P4/mbm Nb3B2(100) on top of R-3 Pd20Te7(10-11)
functional: r²SCAN+rVV10
work of separation: 4.11 J/m²
shortest distance across: 2.11 Å
contact potential: -1.39 eV

I4/mmm TiAl3(001) on top of C2/m Sc2Si2O7(110)
functional: r²SCAN+rVV10
remark: this method failed a lab check: work of separation
work of separation: 1.41 J/m²

I4/mcm Ta2Ni(110) on top of C2/c CaGa4O7(20-1)
functional: r²SCAN+rVV10
remark: this method failed a lab check: work of separation
work of separation: 3.53 J/m²

Pm-3m SmRh(100) on top of Pbam Bi2Al4O9(001)
functional: r²SCAN+rVV10
remark: this method failed a lab check: work of separation
work of separation: 3.76 J/m²

I4/mmm WSi2(101) on top of P21/c As2S3(010)
functional: r²SCAN+rVV10
remark: this method failed a lab check: work of separation
work of separation: 1.09 J/m²

P63mc AlN(10-10) on top of R-3c AlF3(01-12)
functional: r²SCAN+rVV10
work of separation: 1.31 J/m²
shortest distance across: 1.74 Å
interface dipole: -2.42 eV

P63mc Ru7B3(0001) on top of P63/mmc SrIn2P2(0001)
functional: r²SCAN+rVV10
remark: this method failed a lab check: work of separation
work of separation: 3.87 J/m²

Fm-3m SrF2(110) on top of Im-3 IrP3(110)
functional: r²SCAN+rVV10
work of separation: 0.734 J/m²
shortest distance across: 2.22 Å
interface dipole: -1.71 eV

P63/mmc Ti(0001) on top of Aem2 Ta3S2(010)
functional: r²SCAN+rVV10
work of separation: 2.58 J/m²
shortest distance across: 2.34 Å
contact potential: -0.108 eV

P63mc GaN(11-20) on top of I41/a SrZnF4(001)
functional: r²SCAN+rVV10
work of separation: 1.89 J/m²
shortest distance across: 1.92 Å
interface dipole: 0.10 eV

P-3m1 Sb2Te(0001) on top of Pm-3m Sr3BiN(110)
functional: r²SCAN+rVV10
remark: this method failed a lab check: work of separation
work of separation: 0.602 J/m²

Pnma CaTiO3(100) on top of Pm-3m SrTiO3(110), fit 3
functional: r²SCAN+rVV10
work of separation: 2.75 J/m²
shortest distance across: 1.95 Å
interface dipole: -0.0195 eV